compound  space group  system  theory  largest Sn–ligand distance in the first coordination shell [Å]  out-of-plane strain normal to (001) [%]
AgSn2Se3  Immm  +1% biaxial strain in the (001) plane  r2SCAN meta-GGA  2.923  -1.044